DFT results

Compound, Symmetry, Method, Result, expt.
Rb4Sn3Br12, R-3, r²SCAN+rVV10, crystal density 4.03 g cm⁻³; energy above the convex hull of competing phases 45 meV per atom; atomisation energy per atom 2.98 eV per atom, -
Sn2SeCl2, P-3m1, r²SCAN+rVV10, crystal density 4.54 g cm⁻³; energy above the convex hull of competing phases 93 meV per atom; atomisation energy per atom 3.28 eV per atom, -
VFeP, F-43m, DFT (PBE), crystal density 6.01 g cm⁻³; energy above the convex hull of competing phases 118 meV per atom; atomisation energy per atom 5.31 eV per atom, -
Co₃InPbSn, P6/mmm, DFT (r2SCAN), crystal density 9.57 g cm⁻³; energy above the convex hull of competing phases 165 meV per atom; atomisation energy per atom 3.61 eV per atom; total density of states (TDOS) at EF 0.31 per eV per atom, -
NbO₂(OCN), P2₁, rev-vdW-DF2, crystal density 3.08 g cm⁻³, -
hexagonal potassium fluorosilicate, P6₃mc, DFT (r2SCAN), crystal density 2.95 g cm⁻³; energy above the convex hull of competing phases -73 meV per atom; atomisation energy per atom 4.71 eV per atom, "K2SiF6 (hieratite, Fm-3m): density = 2.668 g/cm³ (measured specific gravity)"
K₂Mn₃S₄, C222, DFT (r2SCAN), crystal density 2.95 g cm⁻³; energy above the convex hull of competing phases 14 meV per atom; atomisation energy per atom 3.87 eV per atom, "K2Mn3S4 (orthorhombic): density = 2.85 g/cm³ (single crystal, pycnometry)"
Ca₂MgBiH₄, P4/mmm, DFT (PBE), crystal density 4.20 g cm⁻³; energy above the convex hull of competing phases 37 meV per atom; atomisation energy per atom 2.57 eV per atom; total density of states (TDOS) at EF 0.10 per eV per atom, -